First-principles data

When Ba3NiTa2O9 (P-3m1) (at 300 K) is calculated with r2SCAN+U, the median MFP of heat-carrying phonons is 26 nm, the median velocity of the phonons responsible for heat conduction is 2.7 km/s and the τ_median of heat-conducting phonons is 10 ps.

We ran DFT (r2SCAN) on B5Ca10N15NaSr4 (P4/m) and found that its calculated density is 3.17 g/cc, its decomposition energy ΔEd (compound minus competing phases) is 86 meV/atom, its atomisation energy per atom is 4.88 eV per atom and its electronic DOS g(EF) is 0.11 per eV per atom.

When the (100) surface of TlNO3-III (Pnma) (ending in 2 O over N) is calculated with DFT (r2SCAN), the offset of occupied surface levels above the VB edge is 0.22 eV and the mean in-plane tensile surface stress is 0.3 N/m.

When Ba vacancy in Cs2Ba3Cu2Sb2S10 (C2/m) (site 2a at 0 0 0, in the growth that favours it most) is calculated with r2SCAN+rVV10 with HSE06 band edges (remark: further charges may be stable), the formation energy ΔEf with the Fermi level at the center of the bandgap is 0.27 eV.